| Crystal | Space group | Method | Remark | Result |
|---|---|---|---|---|
| AsIn2P | #160 | PET-MAD-S 1.6 (machine-learned potential) | - | unit cell volume (hexagonal axes) 324.4 Å³; number of formula units Z 3; volume per atom 27.04 Å³ |
| Al3SiSr | #107 | r2SCAN | - | unit cell volume 212.1 Å³; number of formula units Z 2 |
| CaHf2O7Si | #63 | r2SCAN | - | unit cell volume 475.2 Å³; number of atoms in the cell 44; volume per atom 10.80 Å³ |
| Al4As4HgS | #160 | HISS | - | unit cell volume (hexagonal axes) 692.2 Å³; number of formula units Z 3 |
| MgRu2Si | #63 | r2SCAN | - | unit cell volume (16 atoms) 226.7 Å³ |
| zinc-blende CdTe | #216 | PBEsol | - | unit cell volume (Z = 4) 273.8 Å³ |
| AlB2-type B2U | - | PBEsol | - | unit cell volume 32.19 Å³; number of atoms in the cell 3; volume per atom 10.73 Å³ |
| HfTe2 | #227 | r²SCAN+rVV10 | - | unit cell volume 1492 Å³; number of atoms in the cell 48 |
| Fe4VSe5 | P4/n | r²SCAN+rVV10 | - | unit cell volume (Z = 2) 413.0 Å³ |
| HoMgCu | P-62m | r2SCAN | - | unit cell volume 187.3 Å³; number of formula units Z 3 |
| Bi2MoO6 | #14 | PBEsol | - | unit cell volume (144 atoms) 2136 Å³ |
| BaClCu | #129 | r2SCAN | - | unit cell volume 193.3 Å³; number of formula units Z 2 |
| B2InP3 | #146 | PET-MAD-S 1.6 (machine-learned potential) | - | unit cell volume (hexagonal axes, 36 atoms) 576.7 Å³ |
| Br3ClI2Rb2W | #42 | r2SCAN | - | unit cell volume 1261 Å³; number of formula units Z 4; volume per atom 35.02 Å³ |
| O3PdTi | #65 | HSE06 | - | unit cell volume 224.0 Å³; number of atoms in the cell 20 |
| B3La2Na3O9 | #38 | r2SCAN | - | unit cell volume (34 atoms) 424.3 Å³ |
| BaS4Sr3 | #65 | MACE-MPA-0 (machine-learned potential) | - | unit cell volume 470.5 Å³; number of atoms in the cell 16 |
| FeIrNd2O6 | #123 | PET-OMat-S (machine-learned potential) | - | unit cell volume 124.5 Å³; number of atoms in the cell 10 |
| Nb2Si2Ta | #127 | LDA | - | unit cell volume 152.8 Å³; number of atoms in the cell 10 |
| Ca2Mg4PBi3 | P3m1 | r2SCAN | - | unit cell volume 278.0 Å³; number of atoms in the cell 10 |
| Cu3SiO4 | I-42m | r²SCAN+U+rVV10 | - | unit cell volume (Z = 2) 175.2 Å³ |
| O5Sr3 | #12 | r2SCAN | - | unit cell volume (Z = 2) 238.9 Å³ |
| Bi3Pt2Tl | #164 | r²SCAN+rVV10 | - | unit cell volume (12 atoms) 311.9 Å³; volume per atom 25.99 Å³ |
| AlGeSr | #187 | MACE-MPA-0 (machine-learned potential) | - | unit cell volume (Z = 1) 76.93 Å³ |
| Ac3CPb | #221 | r2SCAN | - | unit cell volume (5 atoms) 164.3 Å³ |
| Na2LiSn | P63/mmc | PBE | - | unit cell volume 220.2 Å³; number of formula units Z 2; volume per atom 27.53 Å³ |
| CSi5 | #156 | PET-OMat-S (machine-learned potential) | - | unit cell volume 101.1 Å³; number of formula units Z 1; volume per atom 16.85 Å³ |
| SSnTe | #12 | r²SCAN+rVV10 | - | unit cell volume (12 atoms) 345.6 Å³; volume per atom 28.80 Å³ |
| MgSe | #8 | r2SCAN | - | unit cell volume (12 atoms) 314.2 Å³ |
| AlMn2O6Ta | #225 | MACE-MPA-0 (machine-learned potential) | not the ground state | unit cell volume 457.3 Å³; number of formula units Z 4 |
| GaZr2 | #140 | SevenNet-l3i5 (machine-learned potential) | - | unit cell volume 246.5 Å³; number of atoms in the cell 12 |
| Gd2H4Y | #166 | r2SCAN | - | unit cell volume (hexagonal axes, 21 atoms) 329.1 Å³ |